Computed values

Crystal & Space group & Method & Middle principal plasma frequency normalised by the highest & Total solar absorptance of a smooth, flat surface [%] & Daylight transmittance at a film thickness of 200 nm [%] & −Re(ε)/Im(ε) at a wavelength of 555 nm & Power reflection coefficient at 555 nm [%] & 555 nm reflectivity contrast between light polarizations [points] \\
\hline
Mn2AgZn9 & P4/mmm, #123 & r²SCAN & 1 & 30 & 0.00 & 0.45 & 67 & 1 \\
ordered ScSe0.8S0.2 & R-3m, #166 & r²SCAN & 1 & 42 & 0.00 & 0.59 & 45 & 1 \\